First-principles data

orthorhombic MgCo2Mn2O8 (Imm2), temperature: 300, mass of: Mg, mass: 200.0 by Boltzmann equation in r2SCAN+U, with Mg's mass set to 200 (remark: without scattering by spins) => r2SCAN+U phonon thermal conductivity in the b direction at 300 K from the Boltzmann transport equation with one element's atomic mass changed 25.29 W/mK, c-axis lattice thermal conductivity at 300 K from the Boltzmann transport equation in r2SCAN+U with the atomic mass of one element modified 20.17 W/mK